Calculated properties

Task: estimate the r²SCAN result for hexagonal MgHfB4 in P6/mmm, no. 191.
Answer: width of the hyperbolic frequency range 0.00 eV and average interband contribution to Im(ε) in the 800–2500 nm range 9.3

Task: estimate the r²SCAN result for cubic CaSc2O4 (calcium scandate) in Fd-3m, no. 227.
Answer: cell length a 9.068 Å, mass per unit volume 3.457 g cm⁻³ and mean nearest-neighbor separation 2.142 Å
In experiments on CaSc2O4 (Pnma), the density is 3.89 g/cm³.

Task: estimate the r²SCAN+U result for triclinic Ce5C2Cl9 in P-1, no. 2.
Answer: mass per unit volume 4.45 g cm⁻³

Q: What does r²SCAN give for tetragonal La8RhPt5 in I-4, no. 82?
A: The nearest-neighbour bond length d(La–Rh) is 2.85 Å and the nearest-neighbour bond length d(La–Pt) is 2.91 Å.

Task: estimate the r²SCAN result for rhombohedral LaY2MgAu4 in R-3m, no. 166.
Answer: ε″ (interband, 0.5 eV) 69, ε″ (interband, 0.75 eV) 64, ε″ (interband, 1 eV) 52, ε″ (interband, 1.25 eV) 37, ε″ (interband, 1.5 eV) 27 and ε″ (interband, 2 eV) 12

Task: estimate the r²SCAN result for Mg2WN3 in C2/c.
Answer: bandwidth of hyperbolic dispersion 0.54 eV, chroma 14, CIE 1976 lightness (L*) 50, a* (+ red, − green) 14, b* 1 and solar absorptivity of a planar surface 72 %

Q: What does r²SCAN give for Gd3WO6Cl3 in P63/m?
A: The onset of opposite-spin states below the top of the valence band is 0.13 eV and the energy separation between the spin-up and spin-down conduction band minima is 0.07 eV.

Task: estimate the r²SCAN result for orthorhombic Sc3RhPt2 in Cmmm, no. 65.
Answer: C_abs/V of a small sphere in water (400–700 nm) 29 μm²/μm³ and C_abs/V of a small sphere in water (700–1350 nm) 5.8 μm²/μm³

Task: estimate the r²SCAN result for tetragonal Ba2CuWO6 in I4/mmm, no. 139.
Answer: elastic constant C11 288 GPa, elastic constant C12 91.5 GPa, elastic constant C13 86.6 GPa, elastic constant C33 135 GPa, elastic constant C44 65.6 GPa and elastic constant C66 56.2 GPa

Q: What does r²SCAN and r²SCAN+rVV10 give for beta-copper iodide in P63mc, no. 186?
A: The high-frequency dielectric constant is 5.68, the ε_ionic is 1.02, the refractive index is 2.38, the n_max − n_min is 0.031, the normal-incidence reflectivity from ε∞ is 0.167 and the αel is 7.78 Å³ per formula unit.
In experiments on CuI (F-43m), the electronic permittivity is 5.5 (optical dielectric constant). In experiments on CuI (zincblende, F-43m), the refractive index is 2.392 (at 532 nm).

Task: estimate the r²SCAN result for a single vanadium impurity atom in A15 triniobium aluminide in Pm-3n, no. 223 (remark: it replaces Al).
Answer: solution enthalpy at the solid solubility limit -0.46 eV and relaxation volume ΔV_rel -1.5 Å³ per solute atom

Q: What does HSE give for cubic Cs2HgMnCl6 in Fm-3m, no. 225?
A: The magnitude of the largest Mn magnetic moment within atomic spheres is 4.46 μ_B.

Q: What does r²SCAN give for orthorhombic Y2RhIrSi4 in Amm2, no. 38?
A: The elastic constant C44 is 57.0 GPa, the elastic constant C55 is 45.6 GPa and the elastic constant C66 is 32.6 GPa.

Q: What does r²SCAN give for Mg3MnSe4 in P2/c?
A: The principal EFG component Vzz at the Mn site is -0.075 ×10²¹ V/m², the η of the EFG at Mn is 0.03, the magnitude of the Mn quadrupole coupling constant is 0.596 MHz and the highest zero-field quadrupole resonance frequency of the Mn nuclei is 0.179 MHz.

Q: What does r²SCAN give for cubic ScPdZnGa in F-43m, no. 216?
A: The C_abs/V of a small sphere in water (400–700 nm) is 20 μm²/μm³ and the C_abs/V of a small sphere in water (700–1350 nm) is 3.6 μm²/μm³.

Q: What does r²SCAN+U give for orthorhombic Na6Fe2(CO3)4(SO4) in Fddd, no. 70?
A: The formation energy per atom is -1.9 eV/atom.